First-principles data

crystal; symmetry; method; result
Mg3Zn2Ga3; Cmcm; r2SCAN; ΔE_f -0.12 eV per atom
Ca3In2Sn3; #63; r2SCAN; "ħω_p 2.39 eV; rms Fermi velocity ⟨v_F²⟩^(1/2) 3.39 ×10⁵ m/s; ρλ 32.5 ×10⁻¹⁶ Ω m²; lowest plasma frequency ω_p 2.16 eV; maximum plasma frequency 2.53 eV; ρλ product along the best axis 30.0 ×10⁻¹⁶ Ω m²"
Co3Ga3Ge; #166; r2SCAN; "fractional change in magnetic moment per fractional change in volume 2.15; inverse volume compressibility 163 GPa"
Cu4SiGeTe6; Cm; PBEsol; bulk modulus 60 GPa